Cs4Au2HBr (P2/m) by HSE06 -> calculated lowest direct bandgap 2.89 eV, calculated band gap with SOC 2.82 eV, calculated direct gap E$_g$,dir with spin-orbit coupling included 2.84 eV
C$_{13}$H$_{13}$N$_3$O (Pc, #7) by r2SCAN+SOC -> SOC-induced valence-band spin splitting 0.00 meV, SOC-induced conduction-band spin splitting 0.00 meV